Simulation summary

## Al3TaTi2 in P-3m1, #164
r²SCAN results
density of states within about 0.2 eV of the Fermi level: 0.590 states/eV per atom
Drude plasma energy (mean over directions): 3.562 eV
Drude plasma energy (in the basal plane): 3.338 eV
Drude plasma energy (along c): 3.972 eV
resistivity times mean free path, ρλ (mean over directions): 15.89 10⁻¹⁶ Ω m²
resistivity times mean free path, ρλ (in the basal plane): 17.13 10⁻¹⁶ Ω m²

## Pd3Cu in P63/mmc
r²SCAN+SOC results
density of states within about 0.2 eV of the Fermi level: 1.127 states/eV per atom

## W3MoV6 in Amm2, #38
optB88-vdW results
density of states within about 0.2 eV of the Fermi level: 1.008 states/eV per atom

## Nb3CrC2N2 in P3m1, #156
LDA results
density of states within about 0.2 eV of the Fermi level: 0.367 states/eV per atom

## GdFe2Si2 in I4/mmm
LDA (VWN) results
density of states within about 0.2 eV of the Fermi level: 0.913 states/eV per atom
spin polarisation near the Fermi level: -1.36 %
largest spin moment on one atom: 6.940 μB

## GaAuMg4 in I422, #97, keeping the Mg4CuGa lattice
r²SCAN results
density of states within about 0.2 eV of the Fermi level: 0.353 states/eV per atom

## GaMg3La4 in R-3m, #166, pressure: 3 GPa
HISS results
density of states within about 0.2 eV of the Fermi level: 0.839 states/eV per atom

## In3Ni2IrMg3 in P-62m, #189
r²SCAN results
density of states within about 0.2 eV of the Fermi level: 0.428 states/eV per atom

## AlZnMg3 in C2/m, #12, (1 0 0)-oriented surface, 10.4 Å thick
r²SCAN results
density of states within about 0.2 eV of the Fermi level: 0.311 states/eV per atom

## RuCo3 in P-6m2, #187
WC results
density of states within about 0.2 eV of the Fermi level: 0.999 states/eV per atom
mean Fermi velocity: 3.460 10⁵ m/s
spin polarisation near the Fermi level: -19.77 %
largest spin moment on one atom: 1.600 μB

## In2NiAg3Au2 in Amm2, #38, keeping the Au2Cu3NiIn2 lattice
r²SCAN results
density of states within about 0.2 eV of the Fermi level: 0.315 states/eV per atom

## Sn5Ge4Si in Imm2, at 6 GPa
r²SCAN+SOC results
density of states within about 0.2 eV of the Fermi level: 0.039 states/eV per atom